MgAuGa4 (I4/mcm) was studied in r2SCAN, for the best-conducting or the mean polarisation, where its energy of the lowest-lying plasmon mode for the most conducting or the mean polarization equals 13.92 eV. Within r2SCAN, for the best-conducting or the mean polarisation, Mg<sub>6</sub>PdAl<sub>2</sub> (P-62m, no. 189) is found to have an energy of the lowest-lying plasmon mode for the most conducting or the mean polarization of 12.06 eV. LiMg<sub>2</sub>Au (Fm-3m, no. 225) was studied in r2SCAN, for the best-conducting or the mean polarisation, where its energy of the lowest-lying plasmon mode for the most conducting or the mean polarization equals 2.59 eV. Within r2SCAN, for the best-conducting or the mean polarisation, Sc<sub>2</sub>Zr<sub>2</sub>N<sub>2</sub>S<sub>3</sub> (R-3m, no. 166) is found to have an energy of the lowest-lying plasmon mode for the most conducting or the mean polarization of 18.85 eV. 6R-TaS2 (R3m) was studied in r2SCAN, for the best-conducting or the mean polarisation (remark: above a zero of ε1 at 1.39 eV that is too damped to count), where its energy of the lowest-lying plasmon mode for the most conducting or the mean polarization equals 22.14 eV. ScHf2Ti5N8 (I4/mmm) was studied in r2SCAN, for the best-conducting or the mean polarisation, where its energy of the lowest-lying plasmon mode for the most conducting or the mean polarization equals 2.67 eV. beta1-NiZn (P4/mmm) was studied in r2SCAN, for the best-conducting or the mean polarisation, where its energy of the lowest-lying plasmon mode for the most conducting or the mean polarization equals 13.28 eV. Within PBEsol, for the best-conducting or the mean polarisation, Ca<sub>2</sub>Cu<sub>3</sub>ZnSi<sub>4</sub> (P-4m2, no. 115) (wavelength: 555, thickness: 10) (remark: above a zero of ε1 at 1.37 eV that is too damped to count) is found to have an energy of the lowest-lying plasmon mode for the most conducting or the mean polarization of 15.22 eV.